Sr6AlMo3O14 in C2
functional: r2SCAN
critical temperature for antiferromagnetic order: 265 K
mean-field ordering temperature: 604 K
ΘCW: -135 K
magnon energy bandwidth: 348 meV
max. magnon speed: 78 km/s

CaCuCrSe3 in P21/m
functional: r2SCAN
critical temperature for antiferromagnetic order: 92 K
mean-field ordering temperature: 215 K
ΘCW: 191 K
magnon energy bandwidth: 58 meV
max. magnon speed: 4.1 km/s
magnon velocity (minimum): 0.84 km/s

Ba3CoO5 in I4/mcm
functional: r²SCAN+U
critical temperature for antiferromagnetic order: 12 K
mean-field ordering temperature: 15 K
ΘCW: 5.3 K
magnon energy bandwidth: 2.5 meV
max. magnon speed: 0.48 km/s

NiAsF in P21
functional: r2SCAN
critical temperature for antiferromagnetic order: 355 K
mean-field ordering temperature: 556 K
ΘCW: -87 K
magnon energy bandwidth: 320 meV
max. magnon speed: 84 km/s